Simulation summary

Q: What does r2SCAN+rVV10 give for Au2HfTe3 [P21/m]?
A: The ρ × λ (worst axis) is 351 ×10⁻¹⁶ Ω m².

Q: What does r2SCAN+SOC give for electrons in Ag2S3 [Fdd2] (remark: The undoped crystal's own electrons and holes change the coefficient by 10 μV/K or more up to 10¹⁸ per cm³ at 900 K, and the second set's often at heavier doping and lower temperature too. Those values hang on the gap, and on giving electrons and holes the same relaxation time. r2SCAN usually makes a gap too narrow. HSE06 gives these bands a gap of 1.71 eV)?
A: The S (900 K, doping 1e+18 cm⁻³) is -574 μV K⁻¹, the S (900 K, doping 1e+19 cm⁻³) is -516 μV K⁻¹, the S (900 K, doping 1e+20 cm⁻³) is -323 μV K⁻¹ and the S (900 K, doping 1e+21 cm⁻³) is -149 μV K⁻¹.

Task: estimate the SevenNet-0 (machine-learned potential) result for the beryllium zinc cadmium telluride Be₂ZnCd₃Te₆ [P1, #1].
Answer: G_H 12.38 GPa, Hill-averaged Young's modulus 33.71 GPa, maximum zone-centre vibrational frequency of the computational cell 415.8 1/cm, enthalpy of mixing ΔH_mix from the Cc end members BeCd₂Te₃ and BeZn₂Te₃ 2.369 meV per atom, Voigt-Reuss-Hill Poisson ratio ν_VRH 0.361 and polycrystalline P-wave velocity 3.225 km s⁻¹

Task: estimate the r2SCAN+rVV10 result for an Al(111)/YPO₄(110) junction (remark: this method failed a lab check: work of separation).
Answer: interface separation energy 0.532 J/m^2

Task: estimate the r²SCAN result for PbCu₃V₂O₈Cl₂ [Ibam, #72].
Answer: magnetic moment 0.00 μB/atom

Q: What does r²SCAN give for the zirconium gallium germanide Zr₅Ga₂Ge [I4/mcm, #140]?
A: The V/N is 20.2 Å³/atom.

Q: What does r²SCAN give for the silver magnesium tin sulfide Ag₂MgSnS₄ [P4̄2m, #111]?
A: The root-mean-square displacement of Ag along one axis at 0 K is 0.058 Å, the root-mean-square displacement of Mg along one axis at 0 K is 0.062 Å, the root-mean-square displacement of Sn along one axis at 0 K is 0.040 Å and the root-mean-square displacement of S along one axis at 0 K is 0.056 Å.

Q: What does EAM (force field) give for L10 NiFe (uniaxially strained by -3% along [100])?
A: The strain energy per atom is 8.306 meV per atom and the uniaxial normal stress (compression negative) is -9.220 GPa.

Q: What does r2SCAN+rVV10 shifted to the HSE06 gap give for the thallium samarium yttrium selenide Tl₃SmY₂Se₆ [C2/m, #12] (remark: 4f levels left out)?
A: The calculated absorption edge offset above E_g is 1.08 eV, the absorption threshold for vertical transitions at α = 10 μm⁻¹ is 3.45 eV, the α_dir(589 nm) is 0.00 per μm and the maximum theoretical PV efficiency for a 0.5-micrometer-thick absorber (direct absorption only) is 4.0 %.

Task: estimate the r²SCAN result for the iron arsenide FeAs₂ [Pnnm, #58] (T = 600 K).
Answer: κ_L,a 17 W/m·K, lattice thermal conductivity κ_l in the b direction 16 W/m·K and κ_L along c 19 W/m·K

Q: What does HSE give for LuGaO3 [P63/mmc]?
A: The calculated band gap is 4.24 eV.

Q: What does r2SCAN+rVV10 give for P63/mmc Ru(0001) on R3m InGaZnO4(11-20)?
A: The minimum interfacial distance is 2.11 Å and the dipole potential step across the interface is 0.86 eV.

Task: estimate the r2SCAN+U result for Fe2Cr(PO4)3 [R-3c].
Answer: P–O nearest-neighbor distance 1.51 Å, Fe–O nearest-neighbor distance 1.90 Å and Cr–O nearest-neighbor distance 2.04 Å

Task: estimate the r2SCAN+rVV10 shifted to the HSE06 gap result for SnAs₄Te₇ [P3̄m1, #164].
Answer: real part of the refractive index at 589 nm with the electric field perpendicular to c 4.57 and c-axis refractive index at 589 nm 5.77

Q: What does r2SCAN+rVV10 give for intermetallic Ca₂InBi₆ [C2/m, #12]?
A: The width of the hyperbolic frequency range is 0.00 eV and the average imaginary part of the interband relative permittivity (800–2500 nm) is 49.

Q: What does r2SCAN+U give for Ca2NiNb2O8 [C2/c]?
A: The effective mass of electrons along the crystallographic c axis is 2.8 m₀ and the conduction-band effective mass along b is 7.0 m₀.

Q: What does r2SCAN shifted to the HSE06 gap give for Gd(OH)S [P2₁/m, #11]?
A: The n(589 nm, E ⊥ ab) is 2.12, the index of refraction for b-polarized light (589 nm) is 2.16 and the n_a(589 nm) is 2.34.

Q: What does r²SCAN give for Ca2IrAg [P4/mmm]?
A: The Im ε_inter at ħω = 0.5 eV is 42, the Im ε_inter at ħω = 0.75 eV is 38, the Im ε_inter at ħω = 1 eV is 41, the Im ε_inter at ħω = 1.25 eV is 38, the Im ε_inter at ħω = 1.5 eV is 30 and the Im ε_inter at ħω = 2 eV is 11.

Q: What does r2SCAN+rVV10 give for intermetallic Cs₂Bi₃ [Fmmm, #69]?
A: The ω_p is 0.47 eV, the RMS Fermi velocity is 3.05 ×10⁵ m/s, the product of resistivity and mean free path is 705 ×10⁻¹⁶ Ω m², the ω_p,min is 0.32 eV, the ħω_p (max) is 0.67 eV and the best-axis ρλ is 373 ×10⁻¹⁶ Ω m².

Task: estimate the HSE result for intermetallic HfMgAl₂ [P4/mmm, #123].
Answer: lowest q = 0 optical phonon frequency ν_opt (minus sign if imaginary) 201.2 1/cm

Q: What does r²SCAN give for intermetallic Tb₂Co₂In [Cmmm, #65] (remark: 4f moments left out)?
A: The magnetic moment is 0.00 μB/atom.

Q: What does r2SCAN+rVV10 with HSE06 band edges give for a hexagonal NbN(101̄0)/MgGeO₃(110) stack (remark: this method failed a lab check: a barrier's change between two metals on one substrate)?
A: The electron injection barrier is 1.68 eV and the hole injection barrier is 2.90 eV.

Task: estimate the r²SCAN result for Pd15ZnBi4 [P4/mmm].
Answer: DOS(E_F) (with SOC) 0.43 per eV per atom

Q: What does r2SCAN+U give for the cesium nickel indium fluoride Cs₂Ni₃InF₁₂ [R3̄m, #166]?
A: The max. atomic-sphere spin moment m_s is 1.53 Bohr magnetons.